Calculated properties

Cu2FeF5 in C2/c was studied in r2SCAN (remark: another spin order may be lower), where its total spin moment equals 5.00 μB per formula unit.

Within r2SCAN, U3Co2Ge7 in Cmmm is found to have a total spin moment of 0.00 μB per formula unit.